DFT results

Formula & Symmetry & Functional & Conventional cell volume (16 atoms) [Å³] & Volume per atom [Å³] \\
\hline
TaCo₄Ga₃ & Pmmn, orthorhombic & r2SCAN & 197.0 & 12.31 \\